DFT results

At the r²SCAN level, CuCoIrS4 (copper cobalt iridium sulfide) (Imma, #74) shows a colour CIELAB (L*) of 69, a colour CIELAB (a*) of -3, a colour CIELAB (b*) of 6 and a colour CIELAB (C*) of 7.

According to r²SCAN+U, Sr3FeSn2O9 (strontium iron tin oxide) (P-3m1, #164) has an electrons per atom (filled shells, Fe 3d) of 5.6, a band centre from the Fermi level (filled shells, Fe 3d) of -5.92 eV, an electrons per atom (filled shells, Sn 5s) of 0.6, a band centre from the Fermi level (filled shells, Sn 5s) of -7.29 eV, an electrons per atom (filled shells, Sn 5p) of 0.9 and a band centre from the Fermi level (filled shells, Sn 5p) of -4.46 eV.

At the r²SCAN+D3(BJ) level, a sheet of niobium disulfide (R-3m, #166) (1 layer) shows a cleavage energy of 0.43 J/m².

At the r²SCAN+U+rVV10 level, rubidium manganese bromide (P63/mmc, #194) (remark: elastically unstable) shows a density of 4.13 g/cm³. As measured, it has a density of 3.98 g/cm³ (CsNiCl3 type, 298 K, pycnometry).